formula; space group; method; remark; M_tot [μB per formula unit]
Sr2ScF7; #14; r²SCAN+rVV10; -; 0.00
CrCuAl; P4/nmm; r²SCAN; -; 0.00
Y2Fe3Co5B2; #191; GGA-PBE; another spin order may be lower; 10.6
SrMg2CoH8; P-3m1; r²SCAN; -; 0.00
fluorite-type copper dialuminide; #225; r²SCAN; -; 0.00
Sr2HgS3; #12; r²SCAN; -; 0.00
Sc4Ir3Ga; P4/mmm; r²SCAN; -; 0.18
Rb2CuNiCl6; P-3m1; LDA; another spin order may be lower; 1.01